* Pd$_{2}$InGa in Fm-3m: r2SCAN meta-GGA formation energy per atom -0.53 eV atom⁻¹
* K$_{4}$ScPu$_{3}$O$_{8}$ in R-3m: r2SCAN meta-GGA electron density-of-states effective mass 0.54 m_e, 300 K effective density of conduction-band states N$_{C}$ 1e+19 cm⁻³, E(next same-spin CB) − E(lowest CB) 0.05 eV, energy offset to the CBM of the other spin channel 0.49 eV, valence-band hole effective mass 20 m_e, hole DOS mass m$_{dh}$ 8.9 m_e